Computed values

r2SCAN+rVV10 gives potassium mercury palladium bromide (K₂HgPdBr₆) (P2₁/c) a volume of the conventional unit cell (Z = 2) of 618.8 Å³.